| compound | space group | case | theory | work function [eV] |
|---|---|---|---|---|
| Mg2Ag2In | - | (100) film, about 8 Å thick (on the ordered crystal's own axes), with Hg for the outermost Ag | PBEsol+D3(BJ) | 4.0 |
| tantalum phosphide | P6₃/mmc | (101̄2)-oriented surface | DFT (r2SCAN) | 4.2 |
| L12 Pt₃Sn | - | (100)-oriented surface, outermost layer half a layer of PtSn, subsurface 2 Pt | DFT (r2SCAN) | 4.4 |
| V₅CrSi₂ | P4̄m2 | (110)-oriented surface, outermost layer 2 V, subsurface VCr | DFT (r2SCAN) | 3.7 |
| Ti6ON5 | C2/m | (131) surface | DFT (r2SCAN) | 2.6 |
| ScPd₂AgGa₂ | P3̄m1 | (112̄0)-oriented surface, 8.8 Å film | DFT-PBEsol | 4.5 |
| AuReN₂ | P4₂/mmc | (100)-oriented surface | DFT (r2SCAN) | 5.2 |
| LiNi2Si | Fm-3m | (110) surface, 7.7 Å film | hybrid DFT (HSE06) | 4.0 |
| orthorhombic YPdAl | - | (112)-oriented surface | DFT (r2SCAN) | 3.8 |
| GdReB₄ | Pbam | (100)-oriented surface, outermost layer B (out of GdReB₂), subsurface B, GdReB (out of GdReB₂) and B | DFT (r2SCAN) | 4.2 |
| Ge₅AsTe₄ | I4/mmm | (101)-oriented surface, outermost layer Te, subsurface Ge, Te, Ge, Te, Ge and Te | r²SCAN+rVV10 | 4.7 |